crystal; space group; system; functional; mean G₀W₀ electron effective mass [m_0]
TlScZr2Se6; R-3; start: r²SCAN, carriers: electrons; G0W0@r2SCAN, with spin-orbit coupling where it matters, averaged at 300 K, over all directions; 0.61